First-principles data

Q: What does PBE give for AuInSTe in No. 160?
A: The volume of the unit cell (hexagonal axes) is 355.8 Å³ and the number of formula units Z is 3.